Computed values

1. trigonal AgScZr2Te6 in P312: r²SCAN unit-cell volume 304.7 Å³, number of atoms in the cell 10
2. tetragonal Rb2KTcO4 in I-4: r²SCAN cell volume 321.6 Å³, number of formula units Z 2, volume per atom 20.10 Å³
3. hexagonal Ni7AuIn4 in P-6m2: r²SCAN cell volume 174.0 Å³, number of formula units Z 1
4. trigonal HfTaSi2C4 in P3m1: r²SCAN cell volume (8 atoms) 101.3 Å³
5. cubic ZrC: PET-OMAD-S (machine-learned potential) unit cell volume 101.7 Å³, number of atoms in the cell 8, volume per atom 12.72 Å³
6. inverse Heusler Fe2CoGa: r²SCAN unit cell volume (Z = 4) 187.7 Å³, volume per atom 11.73 Å³
7. InAl3P3Bi in P3m1: HSE conventional cell volume 194.4 Å³, number of atoms in the cell 8
8. hexagonal NiSi in P63/mmc: GGA-PBE unit cell volume 51.42 Å³, number of formula units Z 2
9. rhombohedral BaSc2SnO6 in R32: SevenNet-l3i5 (machine-learned potential) volume of the unit cell (hexagonal axes) 419.9 Å³, number of atoms in the cell 30
10. NbWAl in P-6m2: GGA-PBE unit cell volume 50.89 Å³, number of atoms in the cell 3, volume per atom 16.96 Å³
11. rhombohedral Na7Mn2Cl8F3 in R-3m: r²SCAN volume of the unit cell (hexagonal axes) 1222 Å³, number of atoms in the cell 60
12. Zn3S2Te in P3m1: DFT-LDA volume of the unit cell 127.9 Å³, number of formula units Z 1
13. orthorhombic HfSn2SiO8 in Immm: GGA-PBEsol volume of the conventional unit cell (Z = 2) 267.9 Å³
14. Cu3Co3O8 in Pmm2: r²SCAN volume of the conventional unit cell (Z = 2) 267.7 Å³, volume per atom 9.560 Å³
15. rhombohedral Hf2Pb2C in R-3m: DFT-LDA unit-cell volume (hexagonal axes) 298.6 Å³, number of formula units Z 3
16. orthorhombic Al2Te2Se in Imm2: r²SCAN+rVV10 volume of the unit cell 298.0 Å³, number of atoms in the cell 10, volume per atom 29.80 Å³
17. thortveitite-type In2Ge2O7 in C2/m: DFT-LDA volume of the conventional unit cell 282.0 Å³, number of formula units Z 2
18. tetragonal ZnTl2 in I4/mcm: HSE conventional cell volume (12 atoms) 304.6 Å³
19. rhombohedral Rb3TlAt4 in R-3m: r²SCAN+rVV10 cell volume V (hexagonal axes) 1200 Å³, number of atoms in the cell 24, volume per atom 50.00 Å³
20. orthorhombic CaAuAl in Pnma: MACE-MPA-0 (machine-learned potential) unit-cell volume (12 atoms) 258.9 Å³
21. cubic NiSi2 in Fm-3m: SevenNet-0 (machine-learned potential) cell volume V 160.8 Å³, number of atoms in the cell 12
22. orthorhombic InGa5As6 in Pmm2: PET-OMat-S (machine-learned potential) unit-cell volume 297.0 Å³, number of atoms in the cell 12
23. AlB3N4 in Imm2: PET-OMAD-S+D3(BJ) (machine-learned potential) volume of the conventional unit cell (32 atoms) 311.5 Å³
24. monoclinic LiP3O8 in C2/m: mBEEF cell volume (24 atoms) 279.3 Å³, volume per atom 11.64 Å³